{"formula": "orthorhombic WRhO5", "sg": "Pmma, no. 51", "xc": "HSE", "calculated energy band gap [eV]": 0.00}
{"formula": "FePS", "sg": "P21/c", "case": "Fe vacancy", "xc": "r2SCAN with HSE06 band edges", "remark": "further charges may be stable", "E_ZPL (hole capture, initial charge +1) [eV]": 0.63, "relaxation energy E_rel (hole capture, initial charge +1) [eV]": 0.10, "emission peak energy for radiative hole capture in charge state +1 [eV]": 0.53, "emission FWHM at 300 K for hole capture in charge state +1 [eV]": 0.17}
{"formula": "hexagonal NbScN2", "sg": "P-6m2, no. 187", "xc": "GGA-PBEsol", "volume [Å3/atom]": 10.7}
{"formula": "Al4PSb3", "sg": "I-42m", "xc": "LDA", "calculated minimum direct band gap [eV]": 1.032}
{"formula": "CsCuScS3", "sg": "Cmcm", "xc": "r²SCAN", "Cs 5p PDOS per atom integrated over occupied states": 6.0, "occupied Cs 5p band centre relative to EF [eV]": -8.09, "Cu 3d PDOS per atom integrated over occupied states": 9.5, "occupied Cu 3d band centre relative to EF [eV]": -2.60, "Sc 3d PDOS per atom integrated over occupied states": 1.7, "S 3p PDOS per atom integrated over occupied states": 4.9}
{"formula": "tetragonal Zn4Cu4Sc", "sg": "I4/mmm, no. 139", "xc": "r²SCAN", "Cu NQCC (absolute value) [MHz]": 8.27, "highest nuclear quadrupole resonance frequency of copper [MHz]": 4.19, "zz component of the Zn electric-field-gradient tensor in its principal axis system [×10²¹ V/m²]": 1.78, "EFG asymmetry parameter η at the Zn site": 0.02, "Zn NQCC (absolute value) [MHz]": 5.26, "highest nuclear quadrupole resonance frequency of zinc [MHz]": 1.58}
{"formula": "hexagonal Bi2CoTm6", "sg": "P-62m, no. 189", "xc": "r2SCAN+rVV10", "remark": "4f moments left out", "logarithmic volume derivative of the magnetic moment": 0.68, "bulk modulus of elasticity [GPa]": 66.6}
{"formula": "tetragonal AlScSi", "sg": "I4/mmm, no. 139", "xc": "GGA-PBEsol", "ρλ perpendicular to the c-axis [10⁻¹⁶ Ω m²]": 14.43, "ρλ figure of merit for c-axis transport [10⁻¹⁶ Ω m²]": 14.48, "ν_VRH": 0.269, "longitudinal acoustic velocity (polycrystalline average) [km s⁻¹]": 7.343, "S-wave velocity of the polycrystalline material [km s⁻¹]": 4.126, "elastic Debye temperature θD [K]": 532.5}
{"formula": "tetragonal V2TaO6", "sg": "P42/mnm, no. 136", "xc": "r2SCAN+U with the gap of HSE06, with independent particles", "k (film, λ = 193 nm)": 0.98, "real part of the film's complex refractive index at 193 nm": 2.34}
{"formula": "trigonal In2CuAuNi2", "sg": "P3m1, no. 156", "xc": "GGA-PBEsol", "volume [Å3/atom]": 15.0}
{"formula": "rhombohedral LuInB2O6", "sg": "R-3, no. 148", "xc": "HSE", "calculated direct gap Eg^dir [eV]": 6.14, "calculated electronic band gap Eg with SOC included [eV]": 5.67}
{"formula": "Zr0.1Hf0.9O2", "sg": "Pbca, no. 61", "case": "random solid solution", "xc": "HSE", "calculated energy band gap [eV]": 5.85}